Computed values

DFT-HSE06 predicts that niobium metal (+1.8% shear strain between [110] and [001]) (remark: doubtful: the k-mesh, or the interpolation on it, may be too coarse) has an energy relative to the unstrained structure of -0.593 meV per atom and a σ_shear of -0.156 GPa.